DFT results

Task: estimate the PBEsol+DMFT result for LaRh (No. 11).
Answer: highest long-lived on-site d-electron moment in the paramagnetic (PM) phase 0.051 μB, largest instantaneous d-electron local moment 1.170 μB and quasiparticle mass enhancement 1.051

Q: What does PBEsol+DMFT give for FeIr₆Pt (No. 123)?
A: The highest long-lived on-site d-electron moment in the paramagnetic (PM) phase is 1.177 μB and the largest instantaneous d-electron local moment is 2.166 μB.

Q: What does PBEsol+DMFT give for Heusler MnPd₂Sn?
A: The highest long-lived on-site d-electron moment in the paramagnetic (PM) phase is 3.947 μB and the largest instantaneous d-electron local moment is 4.027 μB.

Task: estimate the PBEsol+DMFT result for Nb₂TiMo (No. 123).
Answer: highest long-lived on-site d-electron moment in the paramagnetic (PM) phase 0.247 μB, largest instantaneous d-electron local moment 1.750 μB and quasiparticle mass enhancement 1.156

Task: estimate the PBEsol+DMFT result for the V_Se (q = 0) defect (site 2 of 3) in CoCr₂SSe₃ (No. 1) (periodic cell with 28 atoms).
Answer: highest long-lived on-site d-electron moment in the paramagnetic (PM) phase 2.320 μB and largest instantaneous d-electron local moment 2.900 μB

Q: What does PBEsol+DMFT give for Ir₅CoAl₄ (No. 123) (20 GPa)?
A: The highest long-lived on-site d-electron moment in the paramagnetic (PM) phase is 1.651 μB and the largest instantaneous d-electron local moment is 1.923 μB.

Task: estimate the PBEsol+DMFT result for Ta₄W₂Mo₃ (No. 164).
Answer: highest long-lived on-site d-electron moment in the paramagnetic (PM) phase 0.063 μB, largest instantaneous d-electron local moment 1.739 μB and quasiparticle mass enhancement 1.032

Q: What does PBEsol+DMFT give for the (001) Ti₃Rh surface (No. 63) (t_film = 13.1 Å)?
A: The highest long-lived on-site d-electron moment in the paramagnetic (PM) phase is 0.336 μB, the largest instantaneous d-electron local moment is 1.729 μB and the quasiparticle mass enhancement is 1.233.

Task: estimate the PBEsol+DMFT result for the (10-10) surface of Sc3Rh2In3 (P-62m) (6.4 Å film).
Answer: highest long-lived on-site d-electron moment in the paramagnetic (PM) phase 0.000 μB, largest instantaneous d-electron local moment 1.171 μB and quasiparticle mass enhancement 1.020

Q: What does PBEsol+DMFT give for TiCu2Al (P4/mmm)?
A: The highest long-lived on-site d-electron moment in the paramagnetic (PM) phase is 0.467 μB, the largest instantaneous d-electron local moment is 1.696 μB and the quasiparticle mass enhancement is 1.399.

Q: What does PBEsol+DMFT give for the (100) CuTa₂O₆ surface (No. 2) (t_film = 14.6 Å) (remark: not the ground state)?
A: The highest long-lived on-site d-electron moment in the paramagnetic (PM) phase is 0.861 μB and the largest instantaneous d-electron local moment is 0.945 μB.

Task: estimate the PBEsol+DMFT result for a neutral O vacancy (3-fold site) in CaNi2P2O8 (R-3) (52-atom cell).
Answer: highest long-lived on-site d-electron moment in the paramagnetic (PM) phase 1.882 μB and largest instantaneous d-electron local moment 1.914 μB

Q: What does PBEsol+DMFT give for the Sr_Ca defect in CaCoF₅ (No. 15) (1 in every 4 substituted) (remark: not the ground state)?
A: The highest long-lived on-site d-electron moment in the paramagnetic (PM) phase is 3.809 μB and the largest instantaneous d-electron local moment is 3.831 μB.

Task: estimate the PBEsol+DMFT result for γ-Ni (+0.75% strain applied along the [111] axis).
Answer: highest long-lived on-site d-electron moment in the paramagnetic (PM) phase 0.314 μB, largest instantaneous d-electron local moment 1.040 μB and quasiparticle mass enhancement 2.265

Task: estimate the PBEsol+DMFT result for MnIrRhSn (No. 47) (remark: not the ground state).
Answer: highest long-lived on-site d-electron moment in the paramagnetic (PM) phase 3.831 μB and largest instantaneous d-electron local moment 3.948 μB

Task: estimate the PBEsol+DMFT result for NbCo₃Al₂ (No. 123).
Answer: highest long-lived on-site d-electron moment in the paramagnetic (PM) phase 0.138 μB, largest instantaneous d-electron local moment 1.725 μB and quasiparticle mass enhancement 1.337